First-principles data

crystal; space group; theory; result
BiO₃Sr; No. 148; r2SCAN+SOC; "spin-splitting energy ΔE (VB) 0.00 meV; spin-splitting parameter α of the valence band 0.00 eV Å; magnitude of the conduction-band spin splitting 0.00 meV; spin-splitting parameter α of the conduction band 0.00 eV Å"
Br₂InRb; No. 123; r2SCAN+SOC; "spin-splitting energy ΔE (VB) 0.00 meV; spin-splitting parameter α of the valence band 0.00 eV Å; magnitude of the conduction-band spin splitting 0.00 meV; spin-splitting parameter α of the conduction band 0.00 eV Å"
F₁₈P₂PbXe₃; No. 12; r2SCAN+SOC; "spin-splitting energy ΔE (VB) 0.00 meV; spin-splitting parameter α of the valence band 0.00 eV Å; magnitude of the conduction-band spin splitting 0.00 meV; spin-splitting parameter α of the conduction band 0.00 eV Å"
LaNaNb₂O₇; No. 119; r2SCAN+SOC; "spin-splitting energy ΔE (VB) 0.00 meV; magnitude of the conduction-band spin splitting 0.00 meV"
C₁₃H₇Cl₃O₂; No. 2; r2SCAN+SOC; "spin-splitting energy ΔE (VB) 0.00 meV; spin-splitting parameter α of the valence band 0.00 eV Å; magnitude of the conduction-band spin splitting 0.00 meV; spin-splitting parameter α of the conduction band 0.00 eV Å"
NaCl·H₂O; No. 51; r2SCAN+SOC; "spin-splitting energy ΔE (VB) 0.00 meV; spin-splitting parameter α of the valence band 0.00 eV Å; magnitude of the conduction-band spin splitting 0.00 meV; spin-splitting parameter α of the conduction band 0.00 eV Å"
MgCd7O8; P3m1; r2SCAN+SOC; "spin-splitting energy ΔE (VB) 0.00 meV; spin-splitting parameter α of the valence band 0.07 eV Å; magnitude of the conduction-band spin splitting 0.00 meV"
C₁₁H₁₀N₄O₃S₂; No. 2; r2SCAN+SOC; "spin-splitting energy ΔE (VB) 0.00 meV; spin-splitting parameter α of the valence band 0.00 eV Å; magnitude of the conduction-band spin splitting 0.00 meV; spin-splitting parameter α of the conduction band 0.00 eV Å"
GaGeLi₃O₅; No. 33; r2SCAN+SOC; "spin-splitting energy ΔE (VB) 5 meV; magnitude of the conduction-band spin splitting 0.00 meV"
Cs₄F₁₂Hg₃Sr; No. 229; r2SCAN+SOC; "spin-splitting energy ΔE (VB) 0.00 meV; spin-splitting parameter α of the valence band 0.00 eV Å; magnitude of the conduction-band spin splitting 0.00 meV; spin-splitting parameter α of the conduction band 0.00 eV Å"
C₁₂H₁₁Cl₂N₃Zn; No. 2; r2SCAN+SOC; "spin-splitting energy ΔE (VB) 0.00 meV; spin-splitting parameter α of the valence band 0.00 eV Å; magnitude of the conduction-band spin splitting 0.00 meV; spin-splitting parameter α of the conduction band 0.00 eV Å"
Ca₄Cl₂S₃; No. 12; r2SCAN+SOC; "spin-splitting energy ΔE (VB) 0.00 meV; spin-splitting parameter α of the valence band 0.00 eV Å; magnitude of the conduction-band spin splitting 0.00 meV; spin-splitting parameter α of the conduction band 0.00 eV Å"
C₁₁H₁₁Cl₄N₃OPd; No. 2; r2SCAN+SOC; "spin-splitting energy ΔE (VB) 0.00 meV; spin-splitting parameter α of the valence band 0.00 eV Å; magnitude of the conduction-band spin splitting 0.00 meV; spin-splitting parameter α of the conduction band 0.00 eV Å"
AlCl3; C2/m; r2SCAN+SOC; "spin-splitting energy ΔE (VB) 0.00 meV; spin-splitting parameter α of the valence band 0.00 eV Å; magnitude of the conduction-band spin splitting 0.00 meV; spin-splitting parameter α of the conduction band 0.00 eV Å"
Cl₈H₂PtSr; No. 2; r2SCAN+SOC; "spin-splitting energy ΔE (VB) 0.00 meV; spin-splitting parameter α of the valence band 0.00 eV Å; magnitude of the conduction-band spin splitting 0.00 meV; spin-splitting parameter α of the conduction band 0.00 eV Å"
RbSb2Cl7; P-1; r2SCAN+SOC; "spin-splitting energy ΔE (VB) 0.00 meV; spin-splitting parameter α of the valence band 0.00 eV Å; magnitude of the conduction-band spin splitting 0.00 meV; spin-splitting parameter α of the conduction band 0.00 eV Å"
Br₃Fr₂Rb; No. 164; r2SCAN+SOC; "spin-splitting energy ΔE (VB) 0.00 meV; spin-splitting parameter α of the valence band 0.00 eV Å; magnitude of the conduction-band spin splitting 0.00 meV; spin-splitting parameter α of the conduction band 0.00 eV Å"
KCd2AcF8; I-4m2; r2SCAN+SOC; "spin-splitting energy ΔE (VB) 37 meV; spin-splitting parameter α of the valence band 0.24 eV Å; magnitude of the conduction-band spin splitting 0.00 meV"
BaN₃W; No. 12; r2SCAN+SOC; "spin-splitting energy ΔE (VB) 0.00 meV; spin-splitting parameter α of the valence band 0.00 eV Å; magnitude of the conduction-band spin splitting 0.00 meV; spin-splitting parameter α of the conduction band 0.00 eV Å"
AgBr₆Cs₂La; No. 225; r2SCAN+SOC; "spin-splitting energy ΔE (VB) 0.00 meV; spin-splitting parameter α of the valence band 0.00 eV Å; magnitude of the conduction-band spin splitting 0.00 meV; spin-splitting parameter α of the conduction band 0.00 eV Å"
Br₆Fr₂KSc; No. 225; r2SCAN+SOC; "spin-splitting energy ΔE (VB) 0.00 meV; spin-splitting parameter α of the valence band 0.00 eV Å; magnitude of the conduction-band spin splitting 0.00 meV; spin-splitting parameter α of the conduction band 0.00 eV Å"
C₁₅H₁₆O₂; No. 4; r2SCAN+SOC; "spin-splitting energy ΔE (VB) 0.00 meV; magnitude of the conduction-band spin splitting 0.00 meV"
Na2CaBiH; P4/mmm; r2SCAN+SOC; "spin-splitting energy ΔE (VB) 0.00 meV; spin-splitting parameter α of the valence band 0.00 eV Å; magnitude of the conduction-band spin splitting 0.00 meV; spin-splitting parameter α of the conduction band 0.00 eV Å"
Na2TaNbTe4; P-6m2; r2SCAN+SOC; "spin-splitting energy ΔE (VB) 300 meV; magnitude of the conduction-band spin splitting 25 meV"